Calculated properties

PET-OMAD-S+D3(BJ) (machine-learned potential) run on InSbSeTe2 in R3m, two-dimensional crystal, 2L finished: energy of cleavage = 0.76 J m⁻²
SevenNet-0 (machine-learned potential) run on ordered Ga0.4Al0.6 in Immm (remark: doubtful: it relaxed to a cell whose proportions differ from the given one's by over 8%) finished: enthalpy of formation = 0.02 eV atom⁻¹
DFT (r2SCAN) run on H2LiPd2 in I4/mmm finished: volume = 9.7 Å3/atom
DFT (r2SCAN) run on LaB6 (lanthanum hexaboride) in Pm-3m finished: ρ(300 K) = 7.2 μΩ cm; vs experimental value: resistivity = 15 μΩ cm (simple cubic, CsCl-type, 293 K)
PBEsol+DMFT at 600 K, paramagnetic run on Sr3SnRuO7 in I4mm, double counting: following, kelvin: 600 finished: gap in the paramagnetic DMFT spectral function = 0.0 eV, DMFT mass enhancement = 2.9, γ per formula unit (DMFT) = 28.7 mJ/(mol K²), largest long-lived local moment of the paramagnet along a single axis from dynamical mean-field theory = 1.3 μB, largest DMFT instantaneous on-site magnetic moment (z component) = 1.90 μB
r2SCAN+rVV10 run on AgIn2PS2 in I-4m2 finished: theoretical Eg = 0.58 eV
DFT (PBEsol) run on antifluorite Li2S in Fm-3m, -2% uniaxial strain along [111] finished: theoretical Eg = 3.13 eV
a learned potential, on a structure that the potential relaxed and DFT didn't run on Ca2Pt in Pnma finished: MLIP-relaxed volume (no DFT relaxation) = 31.58 Å3/atom, E_f (MLIP energy and geometry, not DFT-relaxed) = -0.510 eV atom⁻¹, MLIP energy above competing phases (MLIP-relaxed structure, no DFT relaxation) = 161 meV atom⁻¹